With r²SCAN+rVV10, we obtain for trigonal K2Cd3BH4 [P3, #143] an optical transmission window width above the lowest-energy plasmon of 0.00 eV, a width of the photon-energy range with indefinite permittivity of 0.95 eV, a chroma in the L*a*b* color space of 6, a CIELAB lightness of 78, a CIELAB a* of -4 and a b* of -5.
With DFT (r2SCAN), we obtain for 2H-TaSe2 an optical transmission window width above the lowest-energy plasmon of 0.32 eV, a width of the photon-energy range with indefinite permittivity of 0.23 eV, a chroma in the L*a*b* color space of 9, a CIELAB lightness of 60, a CIELAB a* of -2 and a b* of -8.
Calculations on tetragonal Li4RhH4 [I4/m, #87] with r²SCAN+rVV10 yield an optical transmission window width above the lowest-energy plasmon of 0.00 eV, a width of the photon-energy range with indefinite permittivity of 0.69 eV, a chroma in the L*a*b* color space of 11, a CIELAB lightness of 58, a CIELAB a* of -3 and a b* of 11.
Calculations on orthorhombic ZrCl2F [Cmcm, #63] with r²SCAN+D4 yield an optical transmission window width above the lowest-energy plasmon of 2.69 eV, a width of the photon-energy range with indefinite permittivity of 2.20 eV, a chroma in the L*a*b* color space of 46, a CIELAB lightness of 63, a CIELAB a* of -10 and a b* of 45.